Computed values

NiMn15O32 (R-3m)
functional: r2SCAN+U
effective mass of electrons: 2.50 m_e

CuGa2AsSe2 (I-4m2), vacant Ga site
functional: r2SCAN with HSE06 band edges
remark: further charges may be stable
number of unpaired electrons per defect of charge -2: 1
number of unpaired electrons per defect of charge -3: 0.00